First-principles data

triclinic C22H26Br2N2O2 in P-1, No. 2 was studied in r2SCAN+rVV10, where its electrons per atom (filled shells, N 2p) equals 3.4, its band centre from the valence band top (filled shells, N 2p) equals -3.74 eV, its electrons per atom (filled shells, Br 4p) equals 5.0 and its band centre from the valence band top (filled shells, Br 4p) equals -2.64 eV. Within r2SCAN, cubic V2O3 in Ia-3, No. 206 is found to have a formation energy of -2.63 eV per atom. In experiments on V2O3 (R-3c), the formation enthalpy is -1219 kJ/mol (298 K). Within r2SCAN+rVV10 with HSE06 band edges, Fm-3m Na2O(111) on I-42d CdSiAs2(110) is found to have a valence offset (film less substrate) of -0.745 eV and a conduction offset (film less substrate) of 1.39 eV. Gd2TeS2 in P-3m1 (at 600 K) was studied in r2SCAN+rVV10, where its cubic forces at classical thermal displacements percent of harmonic equals 27, its four phonon percent of heat carrying phonons scattering equals 16 and its tunnelling percent of conductivity equals 6. C4H8CuN2O4 in P21/c (at 2 GPa) was studied in MN15, where its calculated band gap equals 5.51 eV. Within PBEsol, monoclinic AgCsF5 in C2/m, No. 12 is found to have a lowest optical phonon at the zone centre (negative if imaginary) of 37.40 cm⁻¹. Within HSEsol+SOC, orthorhombic ZnInCsSe2 in Cmme, No. 67 is found to have a calculated band gap of 0.50 eV. Within r2SCAN, RbLiSeO3·2H2O in P1 is found to have a quadrupole coupling size (Li) of 0.077 MHz, a highest NQR line (Li) of 0.041 MHz, a field gradient Vzz (Se) of -34.2 ×10²¹ V/m² and a field gradient's asymmetry (Se) of 0.02. BaZn2GeSn in I4mm was studied in PBEsol, where its density of states within about 0.2 eV of the Fermi level equals 0.250 states/eV per atom, its Drude plasma energy (mean over directions) equals 3.462 eV, its Drude plasma energy (in the basal plane) equals 3.772 eV, its Drude plasma energy (along c) equals 2.736 eV, its resistivity times mean free path, ρλ (mean over directions) equals 31.15 10⁻¹⁶ Ω m² and its resistivity times mean free path, ρλ (in the basal plane) equals 27.26 10⁻¹⁶ Ω m². monoclinic CrSb2Se4 in C2/m, No. 12 was studied in HSE06, where its calculated least direct gap equals 0.32 eV. monoclinic La6PSe2S3 in C2/m, No. 12 was studied in r2SCAN+rVV10, where its calculated band gap equals 0.00 eV. tetragonal InZn3Pd4La2 in P-4m2, No. 115 was studied in r2SCAN, where its states at the Fermi level per eV per atom of its element (La 5d) equals 0.86, its states at the Fermi level per eV per atom of its element (La 4f) equals 0.10, its states at the Fermi level per eV per atom of its element (Pd 4d) equals 0.18, its states at the Fermi level per eV per atom of its element (Zn 3d) equals 0.009, its states at the Fermi level per eV per atom of its element (In 5s) equals 0.080 and its states at the Fermi level per eV per atom of its element (In 5p) equals 0.69. Within HSE06, monoclinic ordered CdS0.75Se0.25 in Pm, No. 6 is found to have a volume of 26.4 Å³ per atom. Within DD-RSH-CAM with spin-orbit coupling, rhombohedral RhAlLa2O6 in R-3, No. 148 is found to have a calculated excess of the least direct gap over the band gap by DD-RSH-CAM of 0.00 eV. orthorhombic Ga4InAlPAs5 in Pmm2, No. 25 was studied in PET-MAD-S 1.6 (machine-learned potential), where its formation energy equals -0.46 eV per atom. Within r2SCAN, tetragonal ZnPd9Sb2 in P4/mmm, No. 123 is found to have an electrons per atom (filled shells, Pd 4d) of 9.4, a band centre from the Fermi level (filled shells, Pd 4d) of -2.72 eV, an electrons per atom (filled shells, Zn 3d) of 10, a band centre from the Fermi level (filled shells, Zn 3d) of -6.87 eV, an electrons per atom (filled shells, Sb 5s) of 1.6 and a band centre from the Fermi level (filled shells, Sb 5s) of -9.78 eV.